Simulation summary

rhombohedral Li3InU3Se8 [R-3m]
functional: r2SCAN
Se 4p orbital occupancy per atom: 4.6
DOS-weighted average of E − EF over occupied Se 4p states: -3.23 eV

cubic CuCo5Se8 [F-43m]
functional: r2SCAN
Cu 3d orbital occupancy per atom: 9.7
DOS-weighted average of E − EF over occupied Cu 3d states: -2.61 eV
Co 3d orbital occupancy per atom: 7.7
DOS-weighted average of E − EF over occupied Co 3d states: -1.87 eV
Se 4p orbital occupancy per atom: 4.5
DOS-weighted average of E − EF over occupied Se 4p states: -3.77 eV

rhombohedral Sc2CrZrS6 [R3]
functional: r2SCAN
Sc 3d orbital occupancy per atom: 1.6
Cr 3d orbital occupancy per atom: 4.7
DOS-weighted average of E − EF over occupied Cr 3d states: -2.73 eV
Zr 4d orbital occupancy per atom: 2.6
S 3p orbital occupancy per atom: 4.8
DOS-weighted average of E − EF over occupied S 3p states: -3.87 eV

cubic K6EuI8 [Fm-3m]
functional: r²SCAN+rVV10
K 3p orbital occupancy per atom: 6.0
barycentre of the filled part of the K 3p band referenced to the valence band edge Ev: -15.22 eV
Eu 5d orbital occupancy per atom: 1.3
Eu 4f orbital occupancy per atom: 7.0
barycentre of the filled part of the Eu 4f band referenced to the valence band edge Ev: -0.02 eV
I 5p orbital occupancy per atom: 5.6

monoclinic ZrBr2Cl6 [C2/c]
functional: r²SCAN+rVV10
Zr 4d orbital occupancy per atom: 2.4
Br 4p orbital occupancy per atom: 4.9
barycentre of the filled part of the Br 4p band referenced to the valence band edge Ev: -1.94 eV
Cl 3p orbital occupancy per atom: 5.3
barycentre of the filled part of the Cl 3p band referenced to the valence band edge Ev: -2.80 eV

tetragonal BaCeTi2O5 [P4/mmm]
functional: r²SCAN+U
Ti 3d orbital occupancy per atom: 2.2
DOS-weighted average of E − EF over occupied Ti 3d states: -4.15 eV
O 2p orbital occupancy per atom: 5.0
DOS-weighted average of E − EF over occupied O 2p states: -5.71 eV

orthorhombic Pt5Cu2Ga [Pbam]
functional: r2SCAN
Ga 4p orbital occupancy per atom: 2.3
DOS-weighted average of E − EF over occupied Ga 4p states: -4.78 eV

monoclinic ZnMnF4 [P2_1/c]
functional: r²SCAN+U
Zn 3d orbital occupancy per atom: 10
barycentre of the filled part of the Zn 3d band referenced to the valence band edge Ev: -4.44 eV
Mn 3d orbital occupancy per atom: 5.1
barycentre of the filled part of the Mn 3d band referenced to the valence band edge Ev: -1.62 eV
F 2p orbital occupancy per atom: 5.8
barycentre of the filled part of the F 2p band referenced to the valence band edge Ev: -4.39 eV

cubic LaYInGa [F-43m]
functional: r2SCAN
In 5s orbital occupancy per atom: 1.2
DOS-weighted average of E − EF over occupied In 5s states: -5.62 eV
In 5p orbital occupancy per atom: 2.0
DOS-weighted average of E − EF over occupied In 5p states: -1.75 eV
Ga 4s orbital occupancy per atom: 1.3
DOS-weighted average of E − EF over occupied Ga 4s states: -6.04 eV

EuAlTeO6 [P312]
functional: r2SCAN
Te 5s orbital occupancy per atom: 0.7
barycentre of the filled part of the Te 5s band referenced to the valence band edge Ev: -9.09 eV
Te 5p orbital occupancy per atom: 1.3
barycentre of the filled part of the Te 5p band referenced to the valence band edge Ev: -5.23 eV
O 2p orbital occupancy per atom: 5.0
barycentre of the filled part of the O 2p band referenced to the valence band edge Ev: -2.35 eV

Na2CeSnCl8 [P2/m]
functional: r²SCAN+rVV10
Ce 5d orbital occupancy per atom: 1.6
Ce 4f orbital occupancy per atom: 1.1
Sn 5s orbital occupancy per atom: 1.6
DOS-weighted average of E − EF over occupied Sn 5s states: -5.76 eV
Sn 5p orbital occupancy per atom: 1.4

tetragonal NaPuW2O8 [I-4]
functional: r²SCAN+U
O 2p orbital occupancy per atom: 4.8
barycentre of the filled part of the O 2p band referenced to the valence band edge Ev: -4.46 eV